Task: estimate the CAM-B3LYP result for Rb2AuF (Cmcm).
Answer: calculated Eg 3.04 eV

Q: What does r2SCAN+U+rVV10 give for RbSrFeBr5 (C2/c)?
A: The energy above hull (E_hull) is 79 meV per atom and the ρ_calc is 3.56 g/cm3.

Q: What does SevenNet-l3i5 (machine-learned potential) give for SnGeO4 (I-4m2)?
A: The formation enthalpy is -1.51 eV atom⁻¹.

Task: estimate the r2SCAN result for Mg₂SiO₄ (#122).
Answer: electric field gradient Vzz at O 4.81 ×10²¹ V/m², O quadrupolar asymmetry parameter ηQ 0.47, magnitude of CQ(O) 2.98 MHz and highest O NQR frequency 0.858 MHz

Task: estimate the r2SCAN+SOC result for C₂₈H₃₂N₂Si₂ (#2).
Answer: Eg (r2SCAN+SOC) 2.53 eV

Q: What does r2SCAN+SOC give for TaVN₂ (#36)?
A: The calculated Eg is 0.00 eV.

Task: estimate the r2SCAN result for ZrSnS₃ (#62).
Answer: ρ_calc 4.07 g/cm3 and cohesive energy 4.85 eV atom⁻¹
In the lab, it shows a density of 4.302 g/cm³ (orthorhombic, calculated from X-ray cell).

Task: estimate the r2SCAN with HSE06 band edges result for the point defect Ta_Pb in Pb₂ZrTiO₆ (#160) (3a site at (0, 0, 0)) (remark: further charges may be stable).
Answer: ZPL energy for hole capture by the +2 charge state 3.18 eV, reorganization energy for hole capture by the q = +2 defect 0.88 eV, average phonon energy ⟨ħω⟩ for hole trapping at a defect of charge +2 67 meV, classical energy barrier for hole capture by multiphonon emission at charge +2 1.51 eV, PL band maximum ħω_max for radiative capture of a VBM hole in charge state +2 2.30 eV and emission bandwidth at 300 K for hole capture by a center of charge +2 0.62 eV